Computed values

At the r2SCAN level, TiGdO3 (Pnma) shows a volume of 11.7 Å³/atom.

According to r2SCAN with HSE06 band edges, S on F's site in NdSF (P4/nmm) (in the growth that favours it most) (remark: further charges may be stable) has a defect formation energy E^f for a mid-gap Fermi level of 1.78 eV.

At the r2SCAN+rVV10 level, Si56C31H7O6 glass (ρ = 2.171 g/cm³) (remark: a learned potential made the glass) shows a Young's modulus (Y) of 116.503 GPa, an average nearest-neighbor bond length of 1.996 Å, a formation energy E_f of 0.008 eV atom⁻¹ and a p of -4.660 GPa.

At the r2SCAN level, the (112) Ga5CoTm surface (P4/mmm) (2 Ga termination above TmCoGa) shows an out-of-plane displacement of outer gallium atoms (positive away from the slab centre) of 0.12 Å.

At the HSE06 level, GaFeBi2O6 (P21/c) shows a largest sphere-integrated Fe moment magnitude of 4.04 Bohr magnetons and a largest sphere-integrated O moment magnitude of 0.10 Bohr magnetons.

At the r2SCAN with HSE06 band edges level, an Ag_Ca center in alpha-CaH2 (in the growth environment that most promotes this defect) (remark: further charges may be stable) shows a formation energy at the VBM for charge state -3 of 13.77 eV.

At the r2SCAN level, Ru-99 Moessbauer spectrometry of Ru2NiBa3O9 (P-3m1) shows a δ(Ru) relative to metallic Ru of -0.04 mm/s, an eQV_zz(Ru) of -0.06 mm/s, a zz component of the Ru electric-field-gradient tensor in its principal axis system of -0.77 ×10²¹ V/m² and an EFG asymmetry (Ru) of 0.00.

At the r2SCAN+rVV10 level, TbSb3S6 (P21/m) shows a volume of 24.4 Å³/atom.

At the r2SCAN shifted to the HSE06 gap level, PuY2Li3Se6 (C2/m) shows a static refractive index n(0) of 2.36, an optical permittivity ε_opt of 5.57, a 589 nm refractive index of 2.48, a long-wavelength Δn of 0.126, a birefringence Δn at 589 nm of 0.165 and a direct absorption onset at α = 1 μm⁻¹ of 2.68 eV.

According to r2SCAN+rVV10, SmBr3 (Cmcm) (remark: 4f levels left out) has a calculated E_gap of 3.03 eV.

According to r2SCAN+rVV10, Sr2ZnSbAs (P21/m) has a volume of 30.6 Å³/atom.

According to r2SCAN+rVV10 with HSE06 band edges, a Li_Cd center in Cd2HgMgS4 (I-42m) (in the growth environment that most promotes this defect) (remark: further charges may be stable) has a formation energy at the VBM for charge state +1 of 0.84 eV and a formation energy at the VBM for charge state -1 of 1.54 eV.

According to r2SCAN+rVV10, GaIn2LiI4 (P2/m) has a formation energy relative to the convex hull of 87 meV per atom, an E_coh of 2.59 eV atom⁻¹, a calculated density of 4.76 g/cm³ and a ΔE_f with SOC of -0.605 eV atom⁻¹.

According to r2SCAN, Ga2InZr5 (I4/mcm) has a d_NN(Ga–Ga) of 2.71 Å, a closest Zr–Ga contact distance of 2.82 Å and a closest Zr–In contact distance of 3.03 Å.

According to r2SCAN, Al8Cr4Th (I4/mmm) has a Fermi-level density of states g(E_F) in the presence of SOC of 0.35 per eV per atom.

According to r2SCAN+rVV10, BiPd (P63/mmc) has a G of 27 GPa and a Young's modulus (Y) of 74 GPa.